First-principles data

* VCu2Al (Fm-3m): PBEsol+DMFT coefficient of the T-linear term in the electronic heat capacity 34.616 mJ/(mol K²)
* NiBiNO (P4/nmm), at 6 GPa: PBEsol+DMFT coefficient of the T-linear term in the electronic heat capacity 2.160 mJ/(mol K²)